Br4CsI2KTa (space group #119) by r²SCAN -> conventional cell volume (18 atoms) 667.5 Å³, volume per atom 37.08 Å³
Tl2IBr (space group Fm-3m) by r²SCAN+rVV10 -> unit cell volume 540.3 Å³, number of formula units Z 4
ordered Cd0.6Hg0.4Se0.6Te0.4 (space group #8) by N12 -> cell volume V (20 atoms) 623.8 Å³, volume per atom 31.19 Å³
Cd2Cl3Ge2P3 (space group #12) by PBE+D3(BJ) -> unit cell volume 417.4 Å³, number of formula units Z 2, volume per atom 20.87 Å³
tantalum telluride Ta6Te (space group #15) by r²SCAN -> unit cell volume 550.8 Å³, number of atoms in the cell 28
Nb2PSe2 (space group #166) by r²SCAN -> unit cell volume (hexagonal axes) 305.7 Å³, number of atoms in the cell 15
mercury cadmium chloride HgCd2Cl6 (space group #2) by r²SCAN+D4 -> volume of the conventional unit cell (9 atoms) 231.0 Å³, volume per atom 25.67 Å³
Cu2LaLuO2Te2 (space group #99) by r²SCAN+D3(BJ)-ATM -> unit-cell volume (8 atoms) 151.7 Å³, volume per atom 18.96 Å³